Calculated properties

Sr3IO6 (R-3)
functional: DFT-r2SCAN
EFG V_zz (Sr): -4.78 ×10²¹ V/m²
asymmetry parameter of the electric field gradient at Sr: 0.95
absolute value of eQV_zz/h at the strontium nucleus: 35.3 MHz
highest Sr NQR frequency: 5.43 MHz

BP3N6 (P21/c)
functional: DFT-r2SCAN
single-crystal elastic constant C46: 46.1 GPa

C12H14CaN2O8 (C2/m)
functional: r2SCAN+rVV10
theoretical monolayer band gap: 3.14 eV
theoretical E_g,dir (monolayer): 3.15 eV

CsK2LaCl6 (R3)
functional: r2SCAN+rVV10
enthalpy of formation: -2.49 eV per atom

Sr2Pt4GaSb3 (P-4m2)
functional: DFT-r2SCAN
Pt 5d orbital occupancy per atom: 9.2
E_F-referenced center of mass of the occupied Pt 5d partial DOS: -3.60 eV
Ga 4s orbital occupancy per atom: 1.4
E_F-referenced center of mass of the occupied Ga 4s partial DOS: -6.51 eV
Ga 4p orbital occupancy per atom: 2.3
E_F-referenced center of mass of the occupied Ga 4p partial DOS: -3.23 eV

Gd7LuO12 (I212121)
functional: DFT-r2SCAN
bulk modulus K: 144 GPa

C30H22Cl4CuN8O4 (P-1)
functional: r2SCAN+rVV10
volume: 10.4 Å3/atom

Cu2GaS3 (Cc)
functional: r2SCAN+rVV10
shear modulus G: 31 GPa
Young modulus: 83 GPa

Y2AgF7 (R-3m)
functional: DFT-r2SCAN
rms displacement of Ag along c at 298 K: 0.116 Å
u_rms of Ag perpendicular to c at 298 K: 0.128 Å
rms displacement of Y along c at 298 K: 0.090 Å
u_rms of Y perpendicular to c at 298 K: 0.076 Å
rms displacement of F along c at 298 K: 0.130 Å
u_rms of F perpendicular to c at 298 K: 0.124 Å

GaSCl (Pmn21)
functional: r2SCAN+rVV10
Ga–Cl nearest-neighbor distance: 2.13 Å
Ga–S nearest-neighbor distance: 2.31 Å

Sr2CoReO6 (P21/c)
functional: r2SCAN+U
single-crystal elastic constant C44: 65.6 GPa
single-crystal elastic constant C55: 78.8 GPa
single-crystal elastic constant C66: 47.4 GPa
single-crystal elastic constant C15: -3.2 GPa
single-crystal elastic constant C25: -0.5 GPa
single-crystal elastic constant C35: 1.5 GPa

TiV6Ga (Amm2)
functional: DFT-r2SCAN
Ga 4p orbital occupancy per atom: 2.9
E_F-referenced center of mass of the occupied Ga 4p partial DOS: -2.82 eV